ilmenite-type SnMgO₃ by AMSET (on r2SCAN's bands) → electron mobility in the photodiode 226.8 cm²/(V s), photodiode hole mobility μh 8.8 cm²/(V s)